## cubic aluminum zirconium nitride AlZr31N32 [Pm-3m, No. 221]
r2SCAN results
cell volume V: 765.4 Å³
number of formula units Z: 1

## orthorhombic GeSnTe2 [Pmn21, No. 31]
rev-vdW-DF2 results
unit-cell volume: 239.9 Å³
number of formula units Z: 2

## tetragonal intermetallic RbMg4PbBi2 [P4/mmm, No. 123]
r2SCAN+rVV10 results
unit cell volume: 245.3 Å³
number of atoms in the cell: 8

## GaC6 [P6/mmm]
PET-OMat-S (machine-learned potential) results
remark: doubtful: it relaxed to a cell whose proportions differ from the given one's by over 8%
unit cell volume (7 atoms): 114.6 Å³
volume per atom: 16.37 Å³

## orthorhombic lithium iron fluoride LiFeF4 [Cmmm, No. 65]
PBE results
remark: not the ground state
cell volume: 137.2 Å³
number of formula units Z: 2

## tetragonal intermetallic Ba4NiZn [P4/mmm, No. 123]
PET-OMat-S (machine-learned potential) results
unit cell volume: 244.0 Å³
number of formula units Z: 1

## LaSc3Nb4(PO4)8(SO4)4 [P1]
r2SCANh results
unit-cell volume (Z = 1): 992.8 Å³

## trigonal Bi2Ge2Se4Te [P-3m1, No. 164]
r2SCAN+rVV10 results
unit cell volume: 241.6 Å³
number of atoms in the cell: 9

## monoclinic calcium dibromide [P21/c, No. 14]
r2SCAN+rVV10 results
cell volume V: 352.2 Å³
number of atoms in the cell: 12

## cubic mercury cadmium sulfide Hg3CdS4 [P-43m, No. 215]
PBEsol results
conventional cell volume: 201.5 Å³
number of formula units Z: 1

## zinc-blende InSb [F-43m]
r2SCAN results
volume of the unit cell (8 atoms): 281.8 Å³

## monoclinic BaF6Te [C2, No. 5]
PBEsol results
unit cell volume: 268.5 Å³
number of formula units Z: 2
volume per atom: 16.78 Å³

## tetragonal antiperovskite ClHLi2O
HSE06+D3(BJ) results
unit cell volume (5 atoms): 53.68 Å³
volume per atom: 10.74 Å³

## body-centered cubic cobalt metal
CHGNet 0.3.0 (machine-learned potential) results
conventional cell volume: 22.03 Å³
number of atoms in the cell: 2

## rhombohedral FNRa2 [R-3m, No. 166]
r2SCAN results
cell volume V (hexagonal axes, 12 atoms): 304.3 Å³

## tetragonal Be2GeP4Si [I-4, No. 82]
HSE06 results
conventional cell volume: 271.5 Å³
number of formula units Z: 2

## orthorhombic ordered Hf2Te0.5S0.5 [Amm2, No. 38]
SG4 results
unit-cell volume (12 atoms): 247.7 Å³

## spinel zinc aluminum sulfide
PBE results
cell volume (56 atoms): 1026 Å³
volume per atom: 18.33 Å³

## tetragonal Hf2N2OTi [I4/mmm, No. 139]
PBEsol results
conventional cell volume: 129.4 Å³
number of formula units Z: 2
volume per atom: 10.78 Å³

## orthorhombic tantalum tungsten hydride Ta2WH2 [Imm2, No. 44]
r2SCAN results
volume of the unit cell: 113.6 Å³
number of formula units Z: 2

## Sc2NiSi [P21/m]
r2SCAN results
unit cell volume: 139.9 Å³
number of formula units Z: 2

## tetragonal intermetallic AuCu [I41/amd, No. 141]
PET-OMAD-S (machine-learned potential) results
unit-cell volume: 114.4 Å³
number of atoms in the cell: 8

## orthorhombic intermetallic Mn2PtPd [Pmmm, No. 47]
PBEsol results
remark: not the ground state
unit cell volume (4 atoms): 57.69 Å³

## Si5Ge3Sn2 [Cm]
PBEsol results
unit cell volume (20 atoms): 466.4 Å³

## TaRu3Si2 [P4/mmm]
r2SCAN results
unit cell volume (Z = 1): 80.52 Å³

## triclinic ordered Na0.5Li0.5MoS2 [P-1, No. 2]
r2SCAN results
unit-cell volume (16 atoms): 264.6 Å³

## Ni21Ga2B6 [Fm-3m]
r2SCAN results
unit cell volume: 1116 Å³
number of atoms in the cell: 116
volume per atom: 9.620 Å³

## Nd3GaO6 [Cmc21]
r2SCAN results
volume of the unit cell (40 atoms): 597.6 Å³

## cubic calcium ruthenium hydride Ca2RuH6 [Fm-3m, No. 225]
r2SCAN results
cell volume (Z = 4): 371.2 Å³
volume per atom: 10.31 Å³

## L21 AlCu2Ti
HISS results
unit cell volume: 214.6 Å³
number of atoms in the cell: 16

## tetragonal palladium copper gallium arsenide Pd4CuGaAs [P4/mmm, No. 123]
HSE06 results
cell volume (Z = 1): 105.4 Å³
volume per atom: 15.05 Å³

## trigonal intermetallic V3Co2Ru4Be3 [P3m1, No. 156]
r2SCAN results
unit cell volume (12 atoms): 137.9 Å³